Simulation summary

With DFT-HSE06, we obtain for orthorhombic TaRbTeO6 in Imma, orthorhombic a theoretical least direct gap of 4.56 eV.
Calculations on hexagonal Sr3C3Te in P-6m2, hexagonal with DFT-r2SCAN (remark: signs depend on the cell's orientation) yield an ions' part of the Pockels coefficient (r22) of 0.69 pm/V.
Calculations on monoclinic Bi4O5I2 in P2_1, monoclinic with DFT-r2SCAN yield an electron mass (along b) of 0.36 m_e, an electron mass (at 10° from [101]) of 0.77 m_e and an electron mass (at 6° from [10−1]) of 2.8 m_e.
With PET-OMAD-S (machine-learned potential), we obtain for monoclinic PbGaZn4Ag2Ba2 in C2, monoclinic (uniaxial strain ε = -1.6% along [010]) a volume of 23.1 Å³ per atom.
Calculations on orthorhombic MgLaGe2 in Pnma, orthorhombic with DFT-r2SCAN yield a states at the Fermi level per eV per atom of its element (La 5d) of 0.45, a states at the Fermi level per eV per atom of its element (La 4f) of 0.12, a states at the Fermi level per eV per atom of its element (Ge 4s) of 0.049 and a states at the Fermi level per eV per atom of its element (Ge 4p) of 0.23.
With r2SCAN+rVV10, we obtain for monoclinic CaSr5Sb4 in C2/m, monoclinic an elastic constant (C44) of 15.1 GPa, an elastic constant (C55) of 6.9 GPa, an elastic constant (C66) of 21.5 GPa, an elastic constant (C15) of 6.2 GPa, an elastic constant (C25) of -1.8 GPa and an elastic constant (C35) of 0.6 GPa.
With r2SCAN+rVV10, we obtain for a (40-3)-oriented surface of monoclinic Be3CdSe4 in P2_1, monoclinic a surface energy of 0.55 J/m².
With PET-MAD-S 1.6 (machine-learned potential), we obtain for CsAgSe in P4/nmm a lowest optical phonon at the zone centre (negative if imaginary) of 38.47 cm⁻¹.